Simulation summary

Within rev-vdW-DF2, HfMoS2Te2 (P-6m2) is found to have a volume of the unit cell (Z = 1) of 132.5 Å³.
Ca₂H₃Br (P-3m1, trigonal) was studied in r²SCANh, where its volume of the unit cell (6 atoms) equals 90.00 Å³.
shandite Rh3Sn2S2 (R-3m) was studied in PBE, where its volume of the unit cell (hexagonal axes, 21 atoms) equals 381.9 Å³.
Within PBE, cubic perovskite yttrium orthoaluminate (Pm-3m, cubic) is found to have a volume of the unit cell (5 atoms) of 51.12 Å³.
quaternary Heusler MnCoNiSn (F-43m) was studied in HSE06, where its volume of the unit cell (Z = 4) equals 225.6 Å³.
Within MACE-MPA-0 (machine-learned potential), ZrY₂N₃ (I4/mmm, tetragonal) is found to have a volume of the unit cell (12 atoms) of 165.9 Å³ and a volume per atom of 13.82 Å³.
Within r2SCAN, TaRuIrSi (C2/m) is found to have a volume of the unit cell of 232.5 Å³, a number of formula units Z of 4 and a volume per atom of 14.53 Å³.
CuZr₁₂C₈ (R-3m, rhombohedral) was studied in r2SCAN, where its volume of the unit cell (hexagonal axes, 63 atoms) equals 989.1 Å³.
Within r²SCAN+rVV10, PdK₆I₄ (R-3c, rhombohedral) is found to have a volume of the unit cell (hexagonal axes, 66 atoms) of 2738 Å³.
LaCaNaI₆ (P312, trigonal) was studied in PBE, where its volume of the unit cell (9 atoms) equals 391.6 Å³.
PbSn₂Si (R3m, rhombohedral) was studied in RPBE, where its volume of the unit cell (hexagonal axes) equals 425.2 Å³, its number of formula units Z equals 3 and its volume per atom equals 35.44 Å³.
Within PET-OMat-S (machine-learned potential), CoNi3Ag4Cu8 (P3m1) is found to have a volume of the unit cell (16 atoms) of 210.5 Å³ and a volume per atom of 13.16 Å³.
In₂PAs (P-4m2, tetragonal) was studied in RPBE, where its volume of the unit cell equals 114.7 Å³, its number of formula units Z equals 1 and its volume per atom equals 28.67 Å³.
Within LAK, Mg₂Cd₂SSe₃ (P3m1, trigonal) is found to have a volume of the unit cell of 220.2 Å³ and a number of formula units Z of 1.
Within r²SCAN+rVV10, NbCu₂AgTe₄ (P-42m, tetragonal) is found to have a volume of the unit cell (8 atoms) of 220.7 Å³.
Within r²SCAN+rVV10, CsAuTeS2 (C2/m) is found to have a volume of the unit cell (20 atoms) of 618.6 Å³.
Within r²SCAN+rVV10, AgLiBr₄ (C2/c, monoclinic) is found to have a volume of the unit cell (24 atoms) of 634.8 Å³.
Rh4Si5 (P21/m) was studied in r2SCAN, where its volume of the unit cell equals 254.5 Å³ and its number of atoms in the cell equals 18.
Within N12, MoSi (P4/nmm, tetragonal) is found to have a volume of the unit cell of 55.69 Å³ and a number of atoms in the cell of 4.
PtSi₂ (Pnnm, orthorhombic) was studied in r2SCAN, where its volume of the unit cell (6 atoms) equals 95.94 Å³.
ZnMg₃O₄ (P4/mmm, tetragonal) was studied in PBE, where its volume of the unit cell equals 78.16 Å³ and its number of formula units Z equals 1.
Within r²SCAN+D3(BJ), SNF₃ (Pnma, orthorhombic) (remark: doubtful: two programs disagree under rev-vdW-DF2) is found to have a volume of the unit cell (20 atoms) of 284.3 Å³.
Ti₂SiAs₃ (P-4m2, tetragonal) was studied in PBE, where its volume of the unit cell equals 98.16 Å³ and its number of atoms in the cell equals 6.
Al₂PtTi (P4/mmm, tetragonal) was studied in MACE-MPA-0 (machine-learned potential), where its volume of the unit cell equals 61.20 Å³ and its number of formula units Z equals 1.
Mo₂W₂Te₅SSe₂ (Cm, monoclinic) was studied in r²SCAN+rVV10, where its volume of the unit cell (24 atoms) equals 563.3 Å³.
AuMnO2 (C2/m) was studied in MACE-MPA-0 (machine-learned potential) (remark: not the ground state), where its volume of the unit cell equals 107.3 Å³ and its number of formula units Z equals 2.
h-tungsten trioxide (P6/mmm, hexagonal) was studied in MACE-MPA-0 (machine-learned potential), where its volume of the unit cell equals 188.4 Å³ and its number of atoms in the cell equals 12.
Within MACE-MPA-0 (machine-learned potential), NbK₃O₄ (Imm2, orthorhombic) is found to have a volume of the unit cell (Z = 2) of 389.5 Å³ and a volume per atom of 24.34 Å³.
orthorhombic NiGe (Pnma) was studied in optB86b-vdW, where its volume of the unit cell (8 atoms) equals 108.9 Å³.
Within LDA, CsHgBr3 (Pm-3m) is found to have a volume of the unit cell of 163.6 Å³ and a number of atoms in the cell of 5.
Heusler SnCuRh₂ (Fm-3m, cubic) was studied in PET-OMATPES (a learned potential that was trained on r²SCAN), at its own relaxed structure and not DFT's, where its volume of the unit cell equals 233.8 Å³ and its number of atoms in the cell equals 16.
FeSi-type RuGe was studied in SevenNet-0 (machine-learned potential), where its volume of the unit cell equals 117.6 Å³, its number of formula units Z equals 4 and its volume per atom equals 14.69 Å³.